## ordered Hf0.5Zr0.5S2 (space group P-3m1, trigonal), under biaxial strain of +2.25% in the (0001) plane
r²SCAN+D3(BJ) results
strain normal to the (0001) plane: -1.039 %

## 73HfO2·27SiO2 glass
DFT-r2SCAN results
remark: a learned potential made the glass
static dielectric constant: 14.072

## AuPTe (space group Cm)
PET-OMat-S (machine-learned potential) results
remark: doubtful: it relaxed to a cell whose proportions differ from the given one's by over 8%
volume: 24 Å³ per atom

## Na2CaBi2Nb4O15 (space group Cmc21, orthorhombic)
DFT-r2SCAN results
free path beyond which half of the heat is carried at 300 K by the Boltzmann equation in r2SCAN: 1.7 nm
mean lattice thermal conductivity with one isotope of each element at 300 K by the Boltzmann equation in r2SCAN: 1.53 W/(m K)
share of the heat-carrying phonons' scattering that is by four-phonon collisions at 300 K by the Boltzmann equation in r2SCAN: 13.8 %
share of the lattice thermal conductivity in r2SCAN at 300 K that is left in grains of 50 nm: 95.8 %